Simulation summary

At the r2SCAN meta-GGA level, Sc2Pd5Au in Pbam (remark: metallic, and in good metals electrons carry most of the heat) shows a bulk over shear modulus of 2.16, a longitudinal sound speed of 4.94 km/s, a transverse sound speed of 2.64 km/s, a mean sound speed of 2.95 km/s, a Debye temperature of 349 K and a minimum lattice thermal conductivity of 0.90 W/(m K).
At the r²SCAN+U level, Ni3PdO6 in R3 shows a bulk over shear modulus of 2.17, a longitudinal sound speed of 7.14 km/s, a transverse sound speed of 3.82 km/s, a mean sound speed of 4.26 km/s, a Debye temperature of 595 K and a minimum lattice thermal conductivity of 1.8 W/(m K).
At the r²SCAN+rVV10 level, C9H12Cl2N4 in P-1 shows a bulk over shear modulus of 3.10, a longitudinal sound speed of 3.66 km/s, a transverse sound speed of 1.74 km/s, a mean sound speed of 1.96 km/s, a Debye temperature of 272 K and a minimum lattice thermal conductivity of 0.87 W/(m K).
According to r2SCAN meta-GGA, Zr5Mo in C2/m (remark: metallic, and in good metals electrons carry most of the heat) has a bulk over shear modulus of 2.39, a longitudinal sound speed of 4.67 km/s, a transverse sound speed of 2.42 km/s, a mean sound speed of 2.70 km/s, a Debye temperature of 288 K and a minimum lattice thermal conductivity of 0.68 W/(m K).
According to r2SCAN meta-GGA, Pd6AuIn in C2/m (remark: metallic, and in good metals electrons carry most of the heat) has a bulk over shear modulus of 3.52, a longitudinal sound speed of 4.31 km/s, a transverse sound speed of 1.96 km/s, a mean sound speed of 2.21 km/s, a Debye temperature of 262 K and a minimum lattice thermal conductivity of 0.73 W/(m K).
At the r2SCAN meta-GGA level, Mg4ZnGa2 in R-3m (remark: metallic, and in good metals electrons carry most of the heat) shows a bulk over shear modulus of 3.13, a longitudinal sound speed of 4.42 km/s, a transverse sound speed of 2.09 km/s, a mean sound speed of 2.35 km/s, a Debye temperature of 259 K and a minimum lattice thermal conductivity of 0.65 W/(m K).
According to r2SCAN meta-GGA, V2FeRuSb2 in Pm (remark: metallic, and in good metals electrons carry most of the heat) has a bulk over shear modulus of 2.25, a longitudinal sound speed of 4.81 km/s, a transverse sound speed of 2.54 km/s, a mean sound speed of 2.84 km/s, a Debye temperature of 327 K and a minimum lattice thermal conductivity of 0.82 W/(m K).
At the r2SCAN meta-GGA level, CsCaP3O9 in Pnma shows a bulk over shear modulus of 1.70, a longitudinal sound speed of 4.75 km/s, a transverse sound speed of 2.72 km/s, a mean sound speed of 3.03 km/s, a Debye temperature of 349 K and a minimum lattice thermal conductivity of 0.85 W/(m K).
According to r2SCAN meta-GGA, half-Heusler NbRuSb in F-43m has a bulk over shear modulus of 2.48, a longitudinal sound speed of 5.58 km/s, a transverse sound speed of 2.86 km/s, a mean sound speed of 3.20 km/s, a Debye temperature of 354 K and a minimum lattice thermal conductivity of 0.87 W/(m K).
At the r2SCAN meta-GGA level, Sr2CaYS4 in P2/m (remark: metallic, and in good metals electrons carry most of the heat) shows a bulk over shear modulus of 1.50, a longitudinal sound speed of 5.79 km/s, a transverse sound speed of 3.44 km/s, a mean sound speed of 3.81 km/s, a Debye temperature of 391 K and a minimum lattice thermal conductivity of 0.84 W/(m K).
At the r²SCAN+rVV10 level, Ba6N3HBr2 in P-3m1 shows a bulk over shear modulus of 2.02, a longitudinal sound speed of 3.60 km/s, a transverse sound speed of 1.96 km/s, a mean sound speed of 2.19 km/s, a Debye temperature of 217 K and a minimum lattice thermal conductivity of 0.47 W/(m K).
At the r2SCAN meta-GGA level, Sc3PtO in Cmcm (remark: metallic, and in good metals electrons carry most of the heat) shows a bulk over shear modulus of 2.27, a longitudinal sound speed of 5.40 km/s, a transverse sound speed of 2.85 km/s, a mean sound speed of 3.18 km/s, a Debye temperature of 373 K and a minimum lattice thermal conductivity of 0.95 W/(m K).
At the r2SCAN meta-GGA level, CaLa2BiO6 in R3 shows a bulk over shear modulus of 2.25, a longitudinal sound speed of 4.85 km/s, a transverse sound speed of 2.56 km/s, a mean sound speed of 2.87 km/s, a Debye temperature of 338 K and a minimum lattice thermal conductivity of 0.87 W/(m K).
According to r2SCAN meta-GGA, Zr4GaC2As in P-6m2 (remark: metallic, and in good metals electrons carry most of the heat) has a bulk over shear modulus of 1.59, a longitudinal sound speed of 6.42 km/s, a transverse sound speed of 3.75 km/s, a mean sound speed of 4.16 km/s, a Debye temperature of 485 K and a minimum lattice thermal conductivity of 1.2 W/(m K).
According to r2SCAN meta-GGA, Sr2Rh2CuGe3 in Amm2 (remark: metallic, and in good metals electrons carry most of the heat) has a bulk over shear modulus of 1.89, a longitudinal sound speed of 4.70 km/s, a transverse sound speed of 2.62 km/s, a mean sound speed of 2.92 km/s, a Debye temperature of 320 K and a minimum lattice thermal conductivity of 0.75 W/(m K).
According to r2SCAN meta-GGA, Y3BiS2 in P-3m1 (remark: metallic, and in good metals electrons carry most of the heat) has a bulk over shear modulus of 1.81, a longitudinal sound speed of 4.79 km/s, a transverse sound speed of 2.70 km/s, a mean sound speed of 3.01 km/s, a Debye temperature of 309 K and a minimum lattice thermal conductivity of 0.68 W/(m K).
According to r²SCAN+rVV10, Al7Te10 in R32 has a bulk over shear modulus of 1.41, a longitudinal sound speed of 3.22 km/s, a transverse sound speed of 1.94 km/s, a mean sound speed of 2.15 km/s, a Debye temperature of 201 K and a minimum lattice thermal conductivity of 0.39 W/(m K).
At the r2SCAN meta-GGA level, CaCuAs in P63/mmc shows a bulk over shear modulus of 1.43, a longitudinal sound speed of 5.24 km/s, a transverse sound speed of 3.15 km/s, a mean sound speed of 3.49 km/s, a Debye temperature of 384 K and a minimum lattice thermal conductivity of 0.88 W/(m K).
According to r2SCAN meta-GGA, CsCl-type NdZn (remark: metallic, and in good metals electrons carry most of the heat) has a bulk over shear modulus of 1.93, a longitudinal sound speed of 3.69 km/s, a transverse sound speed of 2.04 km/s, a mean sound speed of 2.27 km/s, a Debye temperature of 233 K and a minimum lattice thermal conductivity of 0.51 W/(m K).
At the r2SCAN meta-GGA level, Sr2CaPd4Sb3 in P-4m2 (remark: metallic, and in good metals electrons carry most of the heat) shows a bulk over shear modulus of 3.68, a longitudinal sound speed of 3.75 km/s, a transverse sound speed of 1.67 km/s, a mean sound speed of 1.89 km/s, a Debye temperature of 195 K and a minimum lattice thermal conductivity of 0.48 W/(m K).
At the r2SCAN meta-GGA level, Cu2InAlSe3S in P1 shows a bulk over shear modulus of 2.48, a longitudinal sound speed of 4.60 km/s, a transverse sound speed of 2.36 km/s, a mean sound speed of 2.64 km/s, a Debye temperature of 280 K and a minimum lattice thermal conductivity of 0.66 W/(m K).
According to r2SCAN meta-GGA, TiCoPt in Cmcm (remark: metallic, and in good metals electrons carry most of the heat) has a bulk over shear modulus of 2.49, a longitudinal sound speed of 4.90 km/s, a transverse sound speed of 2.51 km/s, a mean sound speed of 2.81 km/s, a Debye temperature of 349 K and a minimum lattice thermal conductivity of 0.96 W/(m K).
At the r2SCAN meta-GGA level, BaPt2Al3 in Cmcm (remark: metallic, and in good metals electrons carry most of the heat) shows a bulk over shear modulus of 1.96, a longitudinal sound speed of 4.60 km/s, a transverse sound speed of 2.54 km/s, a mean sound speed of 2.83 km/s, a Debye temperature of 310 K and a minimum lattice thermal conductivity of 0.73 W/(m K).
At the r²SCAN+rVV10 level, La4Sb2PTe in P2/m (remark: metallic, and in good metals electrons carry most of the heat) shows a bulk over shear modulus of 1.75, a longitudinal sound speed of 4.28 km/s, a transverse sound speed of 2.44 km/s, a mean sound speed of 2.71 km/s, a Debye temperature of 253 K and a minimum lattice thermal conductivity of 0.50 W/(m K).